We ran r2SCAN+rVV10 on monoclinic K2MgSn2S6 (C2/m, No. 12) (evaluated at temperature T = 300 K) and found that its median speed (heat carriers along the worst direction) is 1.7 km/s and its median lifetime (heat carriers along the worst direction) is 9.5 ps.
We ran r2SCAN+U on trigonal Li2CrO2F (P-3m1, No. 164) and found that its mean Bader charge (Li) is 0.91 e, its mean Bader charge (Cr) is 1.81 e, its mean Bader charge (O) is -1.35 e and its mean Bader charge (F) is -0.92 e.
When tetragonal Ni5Cd (P4/mmm, No. 123) is calculated with DFT (r2SCAN), the lowest optical phonon at the zone centre (negative if imaginary) is 89.66 cm⁻¹.
We ran r2SCAN+U on quadruple perovskite TmCu3Mn4O12 (Im-3) and found that its bulk modulus is 223 GPa.